CuCd2GaS4 (Pmn21) / r2SCAN / E_onset (α = 10 μm⁻¹): 2.668 eV / reflectance at 589 nm: 21.43 % / refractive index at 589 nm: 2.713 / refractive index at 193 nm: 2.219 / optical constant k at λ = 193 nm: 1.531